DFT results

r2SCAN+U gives Rb2FeP2O6 (C2/m) a b-axis hole effective mass of 4.0 m0.
r2SCAN gives La$_3$Hg$_2$ (I4/mmm) a spectral extent of optical hyperbolicity of 0.00 eV and an average interband ε₂ between 800 and 2500 nm of 40.
r2SCAN shifted to the HSE06 gap gives CsRb$_2$K$_2$ReO$_6$ (C2/m) a static index of refraction (electronic only) of 1.94, an ε$_∞$ of 3.77, an index of refraction at 589 nm of 2.02, a birefringence Δn at long wavelengths of 0.050, a birefringence (λ = 589 nm) of 0.068 and a V$_d$ of 16.
HSE06 gives Rb$_3$MnO$_4$ (C2) a theoretical direct gap E$_g$^dir of 3.81 eV.
r2SCAN+rVV10 shifted to the HSE06 gap gives K5AgO2S (P4/mmm) an E$_{onset}$ (direct absorption, α = 1/μm) of 3.42 eV, a theoretical absorption onset relative to the band gap of 0.49 eV, an E$_{onset}$ (direct absorption, α = 10/μm) of 4.10 eV, a direct absorption coefficient at 589 nm of 0.00 per μm and a η$_{max}$ of an ideal 0.5 μm thick solar cell (direct transitions only) of 1.5 %.
TM gives AgGaSTe (R3m) a theoretical lowest direct bandgap of 0.667 eV.
PBEsol gives enargite-type Cu$_3$PS$_4$ ((001)-plane biaxial strain: -0.8%) (remark: doubtful) a low-frequency dielectric constant of 11.3.
HSE06 with spin–orbit coupling predicts that holes in CuMg2InSe4 (Cm) has a thermopower S with 1e+18 carriers/cm³ at 300 K of 554 μV/K, a thermopower S with 1e+19 carriers/cm³ at 300 K of 358 μV/K, a thermopower S with 1e+20 carriers/cm³ at 300 K of 175 μV/K and a thermopower S with 1e+21 carriers/cm³ at 300 K of 52 μV/K.
PBEsol gives CdZn$_7$Se$_2$Te$_6$ (Pmm2) (remark: without LO-TO splitting) a top zone-centre optical mode of 205 cm^-1.
r2SCAN predicts that LaNiAu$_2$ (Cmcm) has an elastic shear modulus of 35.8 GPa, a Young's modulus of 97.0 GPa, a lateral contraction ratio ν of 0.35, a density of 12.5 g/cm3, a K of 110 GPa and a universal elastic anisotropy (A$_U$) of 0.31.
r2SCAN+rVV10 gives Ba$_3$Bi$_4$O$_{12}$ (Im$\bar{3}$m) a lowest principal plasma energy of 3.16 eV, an intermediate-to-maximum principal plasma frequency ratio of 1, a planar-surface α$_s$ of 60 %, a visible light transmission (VLT) at 10 nm film thickness of 85 %, a Q$_{LSP}$ (−ε′/ε″) at 633 nm of 0.00 and a reflectance (633 nm) of 5 %.
r2SCAN predicts that La$_4$GaSnO (Cmcm) has a plasma frequency ω$_p$ of 2.03 eV, a root-mean-square Fermi velocity of 2.53 ×10⁵ m/s, a ρ$_0$ × λ of 34.3 ×10⁻¹⁶ Ω m², a ħω_p,min of 1.84 eV, a largest principal value of ω$_p$ of 2.20 eV and an electrical resistivity times electron mean free path (ρ·λ) for transport along the best axis of 29.9 ×10⁻¹⁶ Ω m².
r2SCAN gives Ag2CuF6 (P2/m) a mean atomic volume of 14.2 Å^3/atom.
r2SCAN+rVV10 predicts that a-TaLaO$_x$ (Ta:La = 89:11) (remark: a learned potential made the glass; this method failed its lab check; its conductivities tend to be low) has an AF thermal conductivity at 100 K of 0.341 W/mK, an AF thermal conductivity at 150 K of 0.452 W/mK, an AF thermal conductivity at 200 K of 0.532 W/mK, an AF thermal conductivity at 250 K of 0.592 W/mK, an AF thermal conductivity at 400 K of 0.695 W/mK and an AF thermal conductivity at 500 K of 0.730 W/mK.
r2SCAN gives Nb$_3$Se$_3$S (P6$_3$/m) an occupation n_4d per Nb atom of 4.2, an occupied Nb 4d band centre relative to E$_F$ of -2.84 eV, an occupation n_4p per Se atom of 4.3, an occupied Se 4p band centre relative to E$_F$ of -3.81 eV, an occupation n_3p per S atom of 4.5 and an occupied S 3p band centre relative to E$_F$ of -5.25 eV.
r2SCAN+U predicts that Co$_4$Nb$_2$O$_9$ (P$\bar{3}$c1) has a separation of the two highest valence bands in the VBM spin channel of 0.00 eV.
r2SCAN+U+rVV10 gives TlCuMn2Cl8 (P-3) an energy above the convex hull of 110 meV/atom, a density of 3.83 g/cm3 and a spin-orbit-corrected formation energy per atom of -1.120 eV atom⁻¹.
As measured, CdCl2 (R-3m) has a formation enthalpy of -391.5 kJ/mol (C19, 298.15 K). revTPSS gives CdCl2 (R-3m) (remark: it relaxed far from the starting structure) a ΔE$_f$ of -1.12 eV atom⁻¹.
r2SCAN gives calcite CaCO$_3$ (R$\bar{3}$c) (at a temperature of 300 K) a third-order anharmonic force in classically sampled thermal configurations as a percent of the harmonic force of 13.
HSE06 gives K2MnO4 (Pnma) a largest absolute integrated magnetization in any Mn atomic sphere of 0.81 μB.
r2SCAN predicts that YRh$_4$Ga$_2$Al (R$\bar{3}$m) has a principal EFG component V$_{zz}$ at the Al site of -1.29 ×10²¹ V/m², an aluminum electric field gradient (EFG) asymmetry parameter of 0.00, an Al NQCC (absolute value) of 4.57 MHz and an Al NQR frequency ν$_{NQR}$ (highest line) of 1.37 MHz.
r2SCAN with spin–orbit coupling predicts that hole carriers in CuHg$_2$InS$_4$ (Pmn2$_1$) (remark: The undoped crystal's own electrons and holes change the coefficient by 10 μV/K or more up to 10¹⁹ per cm³ at 300 K, up to 10²⁰ at 600 K and up to 10²⁰ at 900 K, and the second set's often at heavier doping and lower temperature too. Those values, of which some even have their sign reversed, hang on the gap, and on giving electrons and holes the same relaxation time. r2SCAN usually makes a gap too narrow. HSE06 gives these bands a gap of 0.73 eV) has a maximum PF/τ at 300 K of 9.0 ×10¹⁰ W/(m K² s), a maximum PF/τ at 600 K of 22 ×10¹⁰ W/(m K² s) and a maximum PF/τ at 900 K of 28 ×10¹⁰ W/(m K² s).
r2SCAN+rVV10 gives In$_2$GaNpBr$_6$ (R3) an electron mass m* in the basal (ab) plane of 46 m0.
Measurements on ZrSiO4 (amorphous) at ambient pressure find a band gap of 6.0 eV. PBEsol gives reidite (ZrSiO$_4$) (I4$_1$/a) (at 15 GPa) a theoretical bandgap of 4.47 eV.